[r²SCAN+U with the gap of HSE06, with independent particles] Ba2GdMoO6 (C2/m): imaginary part of the film's refractive index at 248 nm = 0.75, film refractive index at 248 nm = 2.39
[r²SCAN+D4 with the gap of HSE06, with independent particles] Li4Au2Te3 (P-3m1, No. 164): imaginary part of the film's refractive index at 248 nm = 1.42, film refractive index at 248 nm = 2.91